Simulation summary

At the G₀W₀@r²SCAN level, ZnSiSb2 (I-42d) (start: r²SCAN, carriers: holes) shows a hole mass by G0W0, in the lightest direction of 0.25 mₑ, a hole mass by G0W0, in the heaviest direction of 0.31 mₑ, an assured density-of-states mass of the holes by G0W0 of 0.29 mₑ, a complexity factor of the holes by G0W0 of 1.0 and an assured complexity factor of the holes by G0W0 of 1.0.